First-principles data

r²SCAN predicts that C2H8N8O6Sr (#15) has an electronic band gap at the r2SCAN level without SOC of 3.68 eV.
HSE06+D3(BJ) gives Nb4TeS7 (#156) a calculated electronic band gap of 0.0 eV.
r²SCAN predicts that In2ScBiO6 (#146) has an average phonon frequency of the Bi atoms of 105 cm-1, an average phonon frequency of the Sc atoms of 267 cm-1, an average phonon frequency of the In atoms of 169 cm-1 and an average phonon frequency of the O atoms of 384 cm-1.
MS-B86bl predicts that TiZrHfO6 (#107) has a conduction-band effective mass of 1.93 m₀.
r2SCAN with HSE06 band edges gives a Mg_Sc center in GaScSr2O5 (#46) (remark: further charges may be stable) a PL FWHM (300 K, electron capture, initial charge 0) of 0.69 eV.
HSE06 + spin-orbit coupling gives free holes in Ba3Sb2O (#55) a Seebeck coefficient at 600 K and a carrier concentration of 1e+18 cm⁻³ of 634 μV/K, a Seebeck coefficient at 600 K and a carrier concentration of 1e+19 cm⁻³ of 438 μV/K, a Seebeck coefficient at 600 K and a carrier concentration of 1e+20 cm⁻³ of 246 μV/K and a Seebeck coefficient at 600 K and a carrier concentration of 1e+21 cm⁻³ of 80 μV/K.
r2SCAN+rVV10 predicts that Ca3(TeO3)2Br2 (C2/m) has an atomic volume of 20 A^3/atom.
r2SCAN+U+rVV10 gives CrBr2·2H2O (#12) a main component Vzz of the EFG tensor at Br of -8.52 ×10²¹ V/m², an EFG asymmetry parameter η at the Br site of 0.05, a modulus of the bromine nuclear quadrupole coupling e²Qq/h of 63.6 MHz and a highest NQR transition frequency for Br of 31.8 MHz.
r²SCAN predicts that BaS3O9 (#4) has a refractive index for light polarized at θ = 13° from z and φ = 180° from x of 1.536, a refractive index nb (E ∥ b) of 1.560 and a refractive index for light polarized at θ = 77° from z and φ = 0° from x of 1.591.
r²SCAN predicts that the (101) surface of CsNaMoO4·2H2O (#19) (O termination above Cs) has a Δz of surface O (positive away from the slab center) of -0.06 angstrom.
B3LYP predicts that o-FeLuO3 has a heat of formation of -2.8 eV/atom.
PBEsol predicts that Sn3Ca (#221) has a heat of formation of -0.5 eV/atom. In the lab, it shows a formation enthalpy of -180 kJ/mol.
r2SCAN with HSE06 band edges predicts that a Ba_K center in benitoite-type MgKP3O9 (growth conditions most conducive to defect formation) has a ΔEf(q = +1) with the Fermi energy at the VBM of -2.96 eV, a ΔEf(q = 0) with the Fermi energy at the VBM of 3.20 eV and a ΔEf(q = -1) with the Fermi energy at the VBM of 7.85 eV.
r2SCAN + spin-orbit coupling gives holes in La3BiO4Se3 (Amm2) a (PF/τ)_max (300 K) of 26 ×10¹⁰ W/(m K² s), a (PF/τ)_max (600 K) of 58 ×10¹⁰ W/(m K² s) and a (PF/τ)_max (900 K) of 77 ×10¹⁰ W/(m K² s).
r²SCAN gives ZrNbP3O12 (#161) an rms vibrational amplitude of zirconium along a single axis at T = 0 K of 0.034 angstrom, an rms vibrational amplitude of niobium along a single axis at T = 0 K of 0.032 angstrom, an rms vibrational amplitude of phosphorus along a single axis at T = 0 K of 0.040 angstrom and an rms vibrational amplitude of oxygen along a single axis at T = 0 K of 0.064 angstrom.
r2SCAN shifted to the HSE06 gap predicts that CdLi2K2F6 (#12) has a n∞ of 1.40, an electronic part of the relative permittivity (εel) of 1.97, a n at 589 nm of 1.41, a long-wavelength refractive-index anisotropy of 0.018, a birefringence value (Δn) at λ = 589 nm of 0.019 and an Abbe number Vd of 87.